According to rigid-ion Morse (force field), Ti₂GeO₆ (space group C2) (remark: doubtful) has a cell volume V of 332.5 Å³ and a number of atoms in the cell of 18. At the DFT-PBEsol level, MgCuO₂ (space group Cmme) shows a conventional cell volume of 149.8 Å³ and a number of formula units Z of 4. At the DFT-r2SCAN level, Ag₂NiO₂ (space group C2/m) shows a unit cell volume (Z = 2) of 119.4 Å³ and a volume per atom of 11.94 Å³. At the DFT-PBEsol level, Cs2ZnCl3F2 (space group Amm2) shows a unit cell volume of 419.4 Å³ and a number of formula units Z of 2. According to r2SCAN+rVV10, LiBa₂Bi₂Sb (space group I4mm) has a unit cell volume (Z = 2) of 401.5 Å³. According to SCAN, ZnTe (space group F-43m) has a cell volume V of 225.3 Å³ and a number of formula units Z of 4. According to PET-OMat-S (machine-learned potential), Ag₃TaSSe₃ (space group R3m) has a cell volume (hexagonal axes, 24 atoms) of 724.6 Å³. At the HISS level, Mg₂TiZn₆ (space group P6/mmm) shows a unit cell volume of 145.8 Å³ and a number of formula units Z of 1. According to DFT-PBE, SiSn (space group Pm) has a volume of the conventional unit cell of 222.3 Å³ and a number of atoms in the cell of 8. According to optB86b-vdW, Zr₂HCl₄ (space group Pm) has a cell volume of 132.7 Å³ and a number of atoms in the cell of 7. According to DFT-r2SCAN, CaY2Sc (space group R3m) has a cell volume (hexagonal axes, Z = 3) of 396.0 Å³ and a volume per atom of 33.00 Å³. At the DFT-PBEsol level, NiAg₃ (space group P4/nmm) shows a unit cell volume (8 atoms) of 120.5 Å³. At the DFT-HSE06 level, AuRhO₂ (space group R-3m) shows a cell volume V (hexagonal axes, Z = 3) of 151.3 Å³. At the HSEsol level, LiBH4 (space group Pnma) shows a unit-cell volume of 199.7 Å³ and a number of formula units Z of 4. According to DFT-PBEsol, LaRhSi (space group P2₁3) has a unit cell volume (Z = 4) of 254.2 Å³. At the DFT-r2SCAN level, Pr₂Co₂B₂Br (space group I4/mmm) shows a conventional cell volume (Z = 2) of 240.2 Å³. At the r2SCAN+rVV10 level, CrF₃ (space group R-3c) shows a volume of the conventional unit cell (hexagonal axes, 24 atoms) of 270.7 Å³. At the PET-OMat-S (machine-learned potential) level, VMn₂Ga (space group P4/mmm) shows a cell volume V of 50.36 Å³ and a number of atoms in the cell of 4. According to r2SCAN+rVV10, OsBr₄ (space group Pbca) has a cell volume (Z = 8) of 1106 Å³ and a volume per atom of 27.64 Å³. At the DFT-r2SCAN level, MgNiN (space group P-6m2) shows a cell volume (Z = 1) of 40.77 Å³. At the DFT-HSE06 level, Ti₂AlN MAX phase shows a cell volume V (8 atoms) of 103.0 Å³. According to DFT-r2SCAN, orthorhombic CaHfO₃ has a unit-cell volume of 253.8 Å³, a number of atoms in the cell of 20 and a volume per atom of 12.69 Å³. At the DFT-HSE06 level, Cs2PdS2 (space group Immm) shows a unit cell volume of 293.9 Å³ and a number of formula units Z of 2. According to DFT-r2SCAN, TaReTe (space group F-43m) has a unit-cell volume of 242.0 Å³, a number of atoms in the cell of 12 and a volume per atom of 20.17 Å³. At the r2SCAN+rVV10 level, Li₃LaAs₂ (space group P-3m1) shows a volume of the conventional unit cell (Z = 1) of 114.4 Å³. According to DFT-r2SCAN, KHgCd (space group Pmna) has a cell volume of 377.5 Å³ and a number of formula units Z of 4. According to DFT-r2SCAN, CuSi₂ (space group Cmcm) has a unit cell volume of 202.8 Å³ and a number of atoms in the cell of 12. According to r2SCAN+D3(BJ)-ATM, BaCaMg (space group I4mm) has a volume of the conventional unit cell (6 atoms) of 248.1 Å³. At the DFT-PBEsol level, In₅AsSb₄ (space group Cm) shows a unit cell volume of 665.2 Å³ and a number of formula units Z of 2. According to PET-OMat-S+D3(BJ) (machine-learned potential), Bi₂Sb₄Se₃Te₆ (space group C2/m) has a unit cell volume (Z = 2) of 920.2 Å³. According to DFT-r2SCAN, Sr₂IrCuN₂ (space group Pmmm) has a unit-cell volume (6 atoms) of 107.8 Å³. At the AM05 level, NaBaSnBiO₆ (space group F-43m) shows a cell volume of 570.6 Å³ and a number of formula units Z of 4.